Simulation summary

PBEsol+DMFT gives the V6Ga2C (1 0 1) surface (space group No. 139) (film thickness 13.2 Å) a γel of 22.356 mJ/(mol K²).
r2SCAN+rVV10 gives Mn2TiTe6 (space group C2/m) a constant-volume heat capacity at 50 K of 104.4 J/(mol K), a constant-volume heat capacity at 100 K of 170.1 J/(mol K), a constant-volume heat capacity at 200 K of 207.9 J/(mol K), a constant-volume heat capacity at 298 K of 216.9 J/(mol K), a constant-volume heat capacity at 600 K of 222.3 J/(mol K) and a constant-volume heat capacity at 1000 K of 224.1 J/(mol K).